Calculated properties

Formula; Space group; Functional; E_form [eV atom⁻¹]
tetragonal Sn5C3Ge2; I-4m2; WC; 0.68
monoclinic PtTa2Se7; C2/m; r2SCAN+rVV10; -0.72
monoclinic Sn3AlBa; Cm; DFT-r2SCAN; -0.39
rhombohedral Zn2PdMg4; R-3m; DFT-HSE06; -0.27
monoclinic AlAgSeS; Cc; HSE06+D3; -0.79
rhombohedral Ni2Ac2Se; R-3m; r2SCAN+rVV10; -1.00
orthorhombic RhYC2; Amm2; r2SCAN+D3(BJ)-ATM+SOC; -0.50
hexagonal Li4SiB2; P-6m2; DFT-r2SCAN; -0.10
trigonal ordered Mg0.2Zn0.8O; P3m1; DFT-r2SCAN; -1.88
tetragonal InRh2Ta2; I4/mmm; DFT-r2SCAN; -0.48
rhombohedral zinc; R-3m; DFT-r2SCAN; 0.01
cubic MgCa; Pm-3m; DFT-r2SCAN; -0.08
HfNiAl4; Cmcm; DFT-r2SCAN; -0.45
tetragonal CuPt4; I4/mmm; BEEF-vdW; -0.05
monoclinic AuTeI; P2_1/c; revPBE+D3; -0.02
monoclinic CoFeGeSi; P2_1; DFT-r2SCAN; -0.14